DFT results

In2B2N3As (space group Cm); PBE; unit cell volume: 207.6 Å³; number of formula units Z: 2; volume per atom: 12.98 Å³
Fe3Al (space group Fm-3m); HSE06; volume of the conventional unit cell: 205.8 Å³; number of atoms in the cell: 16